DFT results

| crystal | symmetry | method | result |
|---|---|---|---|
| monoclinic Sb<sub>5</sub>BP<sub>6</sub> | C2/m | PBEsol | unit cell volume 503.3 Å³; number of formula units Z 2 |
| orthorhombic Sn<sub>4</sub>Cu<sub>5</sub> | Pmm2 | r²SCAN | unit cell volume (Z = 1) 159.4 Å³ |